Calculated properties

compound	space group	functional	result
HfK₂I₆	P3̄m1, No. 164	DFT (r2SCAN)	ρ_calc 4.20 g/cm^3; cohesive energy 3.06 eV/atom
Nb₂LuHoC₄	Imma, No. 74	DFT (r2SCAN)	ρ_calc 9.30 g/cm^3; decomposition energy ΔE_d (compound minus competing phases) 1 meV/atom; DOS(E_F) 0.15 per eV per atom